Simulation summary

[DFT-r2SCAN] YSc7 in Immm: average volume per atom = 26.1 Å3/atom